Calculated properties

r²SCAN shifted to the HSE06 gap predicts that Ba₂CoN₂ (C2/m, #12) has a n_∞ of 2.97, a high-frequency relative permittivity of 8.85, a refractive index at 589 nm of 2.76, a static electronic birefringence of 0.704, a birefringence value (Δn) at λ = 589 nm of 0.776 and a threshold energy for direct absorption of 1 per micrometer of 1.52 eV.
r²SCAN+rVV10 shifted to the HSE06 gap gives C₁₄H₃₂B₂MnO₁₈ (P1̄, #2) a n_∞ of 1.61, a high-frequency relative permittivity of 2.59, a refractive index at 589 nm of 1.63, a static electronic birefringence of 0.236, a birefringence value (Δn) at λ = 589 nm of 0.261 and a ν_d of 36.
r²SCAN+rVV10 shifted to the HSE06 gap gives Ba₂SiSe₄ (Ama2, #40) a n_∞ of 2.26, a high-frequency relative permittivity of 5.12, a refractive index at 589 nm of 2.37, a static electronic birefringence of 0.053, a birefringence value (Δn) at λ = 589 nm of 0.061 and a ν_d of 15.
r²SCAN shifted to the HSE06 gap gives Li₄HP₅O₁₅ (P1̄, #2) a n_∞ of 1.59, a high-frequency relative permittivity of 2.52, a refractive index at 589 nm of 1.60, a static electronic birefringence of 0.024, a birefringence value (Δn) at λ = 589 nm of 0.025 and a ν_d of 87.
r²SCAN shifted to the HSE06 gap + spin-orbit coupling predicts that RbK₂NaI₄ (P2/m, #10) has a n_∞ of 1.74, a high-frequency relative permittivity of 3.04, a refractive index at 589 nm of 1.79, a static electronic birefringence of 0.002, a birefringence value (Δn) at λ = 589 nm of 0.002 and a ν_d of 25.
r²SCAN shifted to the HSE06 gap predicts that BaCaGa₄O₈ (P3̄1m, #162) has a n_∞ of 1.79, a high-frequency relative permittivity of 3.19, a refractive index at 589 nm of 1.81, a static electronic birefringence of 0.020, a birefringence value (Δn) at λ = 589 nm of 0.022 and a ν_d of 42.
r²SCAN+rVV10 shifted to the HSE06 gap gives BOS (P1, #1) a n_∞ of 2.04, a high-frequency relative permittivity of 4.17, a refractive index at 589 nm of 2.13, a static electronic birefringence of 0.717, a birefringence value (Δn) at λ = 589 nm of 0.858 and a threshold energy for direct absorption of 1 per micrometer of 3.29 eV.
r²SCAN shifted to the HSE06 gap predicts that Ac₂TcO₅ (I4/m, #87) has a n_∞ of 2.35, a high-frequency relative permittivity of 5.51, a refractive index at 589 nm of 2.61, a static electronic birefringence of 0.129, a birefringence value (Δn) at λ = 589 nm of 0.061 and a threshold energy for direct absorption of 1 per micrometer of 1.96 eV.
r²SCAN+rVV10 shifted to the HSE06 gap predicts that SnNSe (P2₁/c, #14) has a n_∞ of 3.30, a high-frequency relative permittivity of 10.9, a refractive index at 589 nm of 4.85, a static electronic birefringence of 1.296, a birefringence value (Δn) at λ = 589 nm of 2.936 and a threshold energy for direct absorption of 1 per micrometer of 1.49 eV.
r²SCAN shifted to the HSE06 gap predicts that Sr₃W₂O₉ (R3̄c, #167) has a n_∞ of 2.03, a high-frequency relative permittivity of 4.12, a refractive index at 589 nm of 2.07, a static electronic birefringence of 0.111, a birefringence value (Δn) at λ = 589 nm of 0.121 and a ν_d of 33.
r²SCAN shifted to the HSE06 gap predicts that BaCaYSbO6 (F-43m) has a n_∞ of 1.90, a high-frequency relative permittivity of 3.63, a refractive index at 589 nm of 1.94, a ν_d of 42, a threshold energy for direct absorption of 1 per micrometer of 6.00 eV and a calculated absorption onset relative to the band gap of 0.71 eV.
r²SCAN shifted to the HSE06 gap predicts that KUO₂S (P4mm, #99) has a n_∞ of 2.14, a high-frequency relative permittivity of 4.57, a refractive index at 589 nm of 2.22, a static electronic birefringence of 0.272, a birefringence value (Δn) at λ = 589 nm of 0.342 and a ν_d of 17.
r²SCAN+rVV10 shifted to the HSE06 gap predicts that C₈H₃ClO₃ (P1̄, #2) has a n_∞ of 1.82, a high-frequency relative permittivity of 3.33, a refractive index at 589 nm of 1.89, a static electronic birefringence of 0.380, a birefringence value (Δn) at λ = 589 nm of 0.439 and a ν_d of 15.
r²SCAN shifted to the HSE06 gap gives Na₃PtO₄ (P2/c, #13) a n_∞ of 2.61, a high-frequency relative permittivity of 6.81, a refractive index at 589 nm of 1.67, a static electronic birefringence of 0.557, a birefringence value (Δn) at λ = 589 nm of 1.669 and a threshold energy for direct absorption of 1 per micrometer of 1.25 eV.
r²SCAN shifted to the HSE06 gap gives Pb₂TiF₈ (C2/m, #12) a n_∞ of 1.71, a high-frequency relative permittivity of 2.91, a refractive index at 589 nm of 1.73, a static electronic birefringence of 0.044, a birefringence value (Δn) at λ = 589 nm of 0.047 and a ν_d of 35.
r²SCAN shifted to the HSE06 gap + spin-orbit coupling predicts that Pb₃(IO₃)₂Cl₄ (C2/c, #15) has a n_∞ of 2.16, a high-frequency relative permittivity of 4.65, a refractive index at 589 nm of 2.24, a static electronic birefringence of 0.075, a birefringence value (Δn) at λ = 589 nm of 0.080 and a ν_d of 19.